Simulation summary

SnZnNa2SeS3 [Cm, #8] was studied in r2SCAN, where its average distance from S to its 4 nearest neighbors equals 2.559 Å and its average distance from Se to its 4 nearest neighbors equals 2.660 Å. Cu2ZnGeSeS2Te [Cm] was studied in r2SCAN, where its average distance from S to its 4 nearest neighbors equals 2.319 Å and its average distance from Se to its 4 nearest neighbors equals 2.427 Å.